- ordered Hg0.25Zn0.75Se (space group Pmn21), missing mercury atom (v_Hg): r²SCAN+rVV10 with HSE06 band edges (remark: further charges may be stable) ZPL position for electron capture by a center of charge -1 1.11 eV, reorganisation energy λ for electron capture by a centre of charge -1 0.37 eV, mean phonon energy ħω for electron capture at q = -1 18 meV, HR factor S, lower limit (e⁻ capture, charge state -1) 21.1, classical activation energy for non-radiative electron capture by a centre of charge -1 0.37 eV, PL band maximum ħω_max for radiative capture of a CBM electron in charge state -1 0.74 eV
- Nb3CrGa2C2 (space group P3m1): r2SCAN Ga 4p electron count per atom (filled states) 2.1, occupied Ga 4p band center relative to the Fermi level -3.02 eV, C 2p electron count per atom (filled states) 3.2, occupied C 2p band center relative to the Fermi level -4.65 eV